First-principles data

[r2SCAN+rVV10] KAc2Pd2Pt (Cmcm): magnetic moment per formula unit = 0.00 μB
[r2SCAN+U] Zn2GaMoO5 (P3m1): magnetic moment per formula unit = 0.00 μB